First-principles data

Task: estimate the r²SCAN result for CuCmO2 in R-3m.
Answer: hole effective mass in the ab plane 6.8 m_e and hole eff. mass (c direction) 2.1 m_e